DFT results

ZnHfF6 [Fm-3m] was studied in r2SCAN meta-GGA, where its total magnetic moment equals 0.00 μB per formula unit.